C1 N2 O1 Y4 [I4/mmm] by r2SCAN -> energy above the convex hull 0.0 meV per atom, cohesive energy 6.52 eV atom⁻¹, total DOS at the Fermi energy 0.02 per eV per atom, unrenormalised electronic heat capacity coefficient 0.40 mJ/(mol K²), ρ 5.72 g cm⁻³
Pd3 S8 [R3̄] by r2SCAN -> energy above the convex hull 57 meV per atom, cohesive energy 3.49 eV atom⁻¹, total DOS at the Fermi energy 0.39 per eV per atom, unrenormalised electronic heat capacity coefficient 10.1 mJ/(mol K²), ρ 4.74 g cm⁻³
Cr1 Cu6 Pd12 [R3̄] by r2SCAN -> energy above the convex hull 27 meV per atom, cohesive energy 4.09 eV atom⁻¹, total DOS at the Fermi energy 1.03 per eV per atom, unrenormalised electronic heat capacity coefficient 46.0 mJ/(mol K²), ρ 10.75 g cm⁻³
Al1 Co5 [C2/m] by r2SCAN -> energy above the convex hull 47 meV per atom, cohesive energy 4.67 eV atom⁻¹, total DOS at the Fermi energy 0.86 per eV per atom, unrenormalised electronic heat capacity coefficient 12.12 mJ/(mol K²), ρ 7.87 g cm⁻³
Nb2Au [I4/mmm] by r2SCAN -> energy above the convex hull 22 meV per atom, cohesive energy 5.57 eV atom⁻¹, total DOS at the Fermi energy 0.57 per eV per atom, unrenormalised electronic heat capacity coefficient 4.05 mJ/(mol K²), ρ 12.01 g cm⁻³, formation energy per atom including spin-orbit coupling -0.171 eV atom⁻¹
Hf1 La1 Ni2 [P4/mmm] by r2SCAN -> energy above the convex hull 85 meV per atom, cohesive energy 5.21 eV atom⁻¹, total DOS at the Fermi energy 0.83 per eV per atom, unrenormalised electronic heat capacity coefficient 7.80 mJ/(mol K²), ρ 9.70 g cm⁻³, formation energy per atom including spin-orbit coupling -0.313 eV atom⁻¹
Al1 Ba1 Ca2 [P4mm] by r2SCAN -> energy above the convex hull 75 meV per atom, cohesive energy 2.53 eV atom⁻¹, total DOS at the Fermi energy 0.64 per eV per atom, unrenormalised electronic heat capacity coefficient 6.04 mJ/(mol K²), ρ 2.60 g cm⁻³
In6 Ir1 Sr1 [Pmma] by r2SCAN -> energy above the convex hull 0.0 meV per atom, cohesive energy 3.30 eV atom⁻¹, total DOS at the Fermi energy 0.26 per eV per atom, unrenormalised electronic heat capacity coefficient 4.80 mJ/(mol K²), ρ 8.10 g cm⁻³, formation energy per atom including spin-orbit coupling -0.389 eV atom⁻¹
Ga6 In1 Zn6 [Immm] by r2SCAN -> energy above the convex hull 102 meV per atom, cohesive energy 2.07 eV atom⁻¹, total DOS at the Fermi energy 0.32 per eV per atom, unrenormalised electronic heat capacity coefficient 9.6 mJ/(mol K²), ρ 6.93 g cm⁻³
Cr1 Mo6 W5 [Immm] by r2SCAN -> energy above the convex hull 54 meV per atom, cohesive energy 6.38 eV atom⁻¹, total DOS at the Fermi energy 0.53 per eV per atom, unrenormalised electronic heat capacity coefficient 15.0 mJ/(mol K²), ρ 13.83 g cm⁻³, formation energy per atom including spin-orbit coupling 0.054 eV atom⁻¹
Sc2HfS4 [Cmmm] by r2SCAN -> energy above the convex hull 10 meV per atom, cohesive energy 5.80 eV atom⁻¹, total DOS at the Fermi energy 0.41 per eV per atom, unrenormalised electronic heat capacity coefficient 6.79 mJ/(mol K²), ρ 4.77 g cm⁻³, formation energy per atom including spin-orbit coupling -2.049 eV atom⁻¹
In4 Ir1 Ru1 Sr2 [Amm2] by r2SCAN -> energy above the convex hull 105 meV per atom, cohesive energy 3.72 eV atom⁻¹, total DOS at the Fermi energy 0.56 per eV per atom, unrenormalised electronic heat capacity coefficient 10.48 mJ/(mol K²), ρ 7.92 g cm⁻³, formation energy per atom including spin-orbit coupling -0.388 eV atom⁻¹
CaMg7Ni5 [Imm2] by r2SCAN -> energy above the convex hull 72 meV per atom, cohesive energy 2.94 eV atom⁻¹, total DOS at the Fermi energy 0.50 per eV per atom, unrenormalised electronic heat capacity coefficient 15.5 mJ/(mol K²), ρ 3.89 g cm⁻³
Ce1 F1 S2 Sr1 [P4/nmm] by r2SCAN -> energy above the convex hull 91 meV per atom, cohesive energy 5.42 eV atom⁻¹, total DOS at the Fermi energy 0.31 per eV per atom, unrenormalised electronic heat capacity coefficient 3.65 mJ/(mol K²), ρ 4.38 g cm⁻³
Pt1 Si2 Y1 [Cmcm] by r2SCAN -> energy above the convex hull 0.0 meV per atom, cohesive energy 5.83 eV atom⁻¹, total DOS at the Fermi energy 0.30 per eV per atom, unrenormalised electronic heat capacity coefficient 2.80 mJ/(mol K²), ρ 7.82 g cm⁻³, formation energy per atom including spin-orbit coupling -1.048 eV atom⁻¹
In4 Pd15 Pt1 [P4/mmm] by r2SCAN -> energy above the convex hull 25 meV per atom, cohesive energy 4.23 eV atom⁻¹, total DOS at the Fermi energy 0.88 per eV per atom, unrenormalised electronic heat capacity coefficient 41.4 mJ/(mol K²), ρ 11.85 g cm⁻³, formation energy per atom including spin-orbit coupling -0.388 eV atom⁻¹
Ga1 Mg1 Sc2 [Fm3̄m] by r2SCAN -> energy above the convex hull 47 meV per atom, cohesive energy 3.52 eV atom⁻¹, total DOS at the Fermi energy 0.65 per eV per atom, unrenormalised electronic heat capacity coefficient 6.12 mJ/(mol K²), ρ 3.78 g cm⁻³
Zr2W4Zn3C3 [C2/c] by r2SCAN -> energy above the convex hull 74 meV per atom, cohesive energy 6.17 eV atom⁻¹, total DOS at the Fermi energy 0.38 per eV per atom, unrenormalised electronic heat capacity coefficient 10.7 mJ/(mol K²), ρ 11.44 g cm⁻³, formation energy per atom including spin-orbit coupling -0.285 eV atom⁻¹
Sb5 Sc4 Zr1 [Immm] by r²SCAN+rVV10 -> energy above the convex hull 12 meV per atom, cohesive energy 4.74 eV atom⁻¹, total DOS at the Fermi energy 0.25 per eV per atom, unrenormalised electronic heat capacity coefficient 6.0 mJ/(mol K²), ρ 5.85 g cm⁻³, formation energy per atom including spin-orbit coupling -1.060 eV atom⁻¹
Ba1 Cu1 Ga2 [Cmcm] by r2SCAN -> energy above the convex hull 23 meV per atom, cohesive energy 3.31 eV atom⁻¹, total DOS at the Fermi energy 0.41 per eV per atom, unrenormalised electronic heat capacity coefficient 3.84 mJ/(mol K²), ρ 6.19 g cm⁻³
In1 Mo1 Pt6 [P4/mmm] by r2SCAN -> energy above the convex hull 20 meV per atom, cohesive energy 5.62 eV atom⁻¹, total DOS at the Fermi energy 0.54 per eV per atom, unrenormalised electronic heat capacity coefficient 10.24 mJ/(mol K²), ρ 18.2 g cm⁻³, formation energy per atom including spin-orbit coupling -0.334 eV atom⁻¹
Al1 Hf1 Ir1 Rh1 [I4̄m2] by r2SCAN -> energy above the convex hull 17 meV per atom, cohesive energy 6.72 eV atom⁻¹, total DOS at the Fermi energy 0.21 per eV per atom, unrenormalised electronic heat capacity coefficient 1.96 mJ/(mol K²), ρ 13.46 g cm⁻³, formation energy per atom including spin-orbit coupling -1.089 eV atom⁻¹
Ca3 Ga2 Ge3 [Cmcm] by r2SCAN -> energy above the convex hull 87 meV per atom, cohesive energy 3.51 eV atom⁻¹, total DOS at the Fermi energy 0.37 per eV per atom, unrenormalised electronic heat capacity coefficient 7.04 mJ/(mol K²), ρ 4.31 g cm⁻³
Au3 Ir3 La8 N1 [R3̄m] by r2SCAN -> energy above the convex hull 81 meV per atom, cohesive energy 5.39 eV atom⁻¹, total DOS at the Fermi energy 0.53 per eV per atom, unrenormalised electronic heat capacity coefficient 18.8 mJ/(mol K²), ρ 8.80 g cm⁻³, formation energy per atom including spin-orbit coupling -0.850 eV atom⁻¹
Ge3 Ir6 Si1 Sr1 [P6̄m2] by r2SCAN -> energy above the convex hull 0.0 meV per atom, cohesive energy 6.09 eV atom⁻¹, total DOS at the Fermi energy 0.30 per eV per atom, unrenormalised electronic heat capacity coefficient 7.8 mJ/(mol K²), ρ 14.34 g cm⁻³, formation energy per atom including spin-orbit coupling -0.527 eV atom⁻¹
Ba3 Bi2 O9 Y1 [P3̄m1] by r2SCAN -> energy above the convex hull 31 meV per atom, cohesive energy 5.11 eV atom⁻¹, total DOS at the Fermi energy 0.13 per eV per atom, unrenormalised electronic heat capacity coefficient 4.7 mJ/(mol K²), ρ 7.25 g cm⁻³, formation energy per atom including spin-orbit coupling -2.354 eV atom⁻¹
Ba3Pd4Ga4 [I-43m] by r2SCAN -> energy above the convex hull 60 meV per atom, cohesive energy 3.74 eV atom⁻¹, total DOS at the Fermi energy 0.57 per eV per atom, unrenormalised electronic heat capacity coefficient 14.9 mJ/(mol K²), ρ 7.14 g cm⁻³
Mo3 Ti1 V4 [P4/mmm] by r2SCAN -> energy above the convex hull 36 meV per atom, cohesive energy 5.11 eV atom⁻¹, total DOS at the Fermi energy 0.96 per eV per atom, unrenormalised electronic heat capacity coefficient 18.00 mJ/(mol K²), ρ 7.71 g cm⁻³
Au2 La1 Zn4 [Cmmm] by r2SCAN -> energy above the convex hull 44 meV per atom, cohesive energy 2.83 eV atom⁻¹, total DOS at the Fermi energy 0.40 per eV per atom, unrenormalised electronic heat capacity coefficient 6.58 mJ/(mol K²), ρ 9.96 g cm⁻³, formation energy per atom including spin-orbit coupling -0.464 eV atom⁻¹
Fe17Ni12 [I-43m] by r2SCAN -> energy above the convex hull 78 meV per atom, cohesive energy 4.67 eV atom⁻¹, total DOS at the Fermi energy 0.72 per eV per atom, unrenormalised electronic heat capacity coefficient 49.6 mJ/(mol K²), ρ 8.23 g cm⁻³
ScTi3C2S2 [P3m1] by r2SCAN -> energy above the convex hull 75 meV per atom, cohesive energy 6.33 eV atom⁻¹, total DOS at the Fermi energy 0.47 per eV per atom, unrenormalised electronic heat capacity coefficient 8.80 mJ/(mol K²), ρ 4.39 g cm⁻³
Cu6AuSi2 [C2/m] by r2SCAN -> energy above the convex hull 72 meV per atom, cohesive energy 4.01 eV atom⁻¹, total DOS at the Fermi energy 0.25 per eV per atom, unrenormalised electronic heat capacity coefficient 5.22 mJ/(mol K²), ρ 9.01 g cm⁻³, formation energy per atom including spin-orbit coupling -0.001 eV atom⁻¹